{"formula": "BaSn", "sg": "Cmcm", "xc": "PBEsol", "enthalpy of formation [eV/atom]": -0.76}
{"formula": "H2SiO", "sg": "P21/m", "xc": "r²SCAN", "enthalpy of formation [eV/atom]": -1.06}
{"formula": "Rb3NiF6", "sg": "I4/m", "xc": "r²SCAN+U", "enthalpy of formation [eV/atom]": -2.60}
{"formula": "Ag2BC2", "sg": "I4/mmm", "xc": "LDA", "enthalpy of formation [eV/atom]": 1.24}
{"formula": "CaNiAl9", "sg": "P63/mmc", "xc": "r²SCAN", "enthalpy of formation [eV/atom]": -0.25}
{"formula": "MgPt4Al4", "sg": "I4/mmm", "xc": "PBE", "enthalpy of formation [eV/atom]": -0.86}
{"formula": "LiNbSe3", "sg": "P4mm", "xc": "MACE-MPA-0 (machine-learned potential)", "enthalpy of formation [eV/atom]": -0.68}
{"formula": "HfMoN", "sg": "P3m1", "xc": "PBEsol", "enthalpy of formation [eV/atom]": -0.89}